Calculated properties

TaTlP2 (space group I4/mcm)
functional: HSE
calculated band-gap energy: 0.00 eV

ZnGeN2 (space group I-42d)
functional: an optimally tuned hybrid with spin-orbit coupling
calculated band-gap energy: 3.22 eV
lab value: ZnGeN2 (Pna21): band gap 3.3 eV (approximate value)

Nd2CoPtO6 (space group P21/c)
functional: r2SCAN+U
remark: 4f levels left out
calculated band-gap energy: 2.26 eV

wurtzite ZnSe (space group P63mc), (10-10) surface, 3.4 Å film
functional: HSE06@PBE
calculated band-gap energy: 3.30 eV
lab value: bulk ZnSe (wurtzite, P63mc): band gap 2.8 eV (0 K, direct)